DFT results

TcNa2O3 [C2/m] by r2SCAN+rVV10 => conventional cell volume 267.8 Å³, number of atoms in the cell 24, volume per atom 11.16 Å³
GaB3N2P2 [Pmm2] by DFT (LDA) => conventional cell volume 106.5 Å³, number of atoms in the cell 8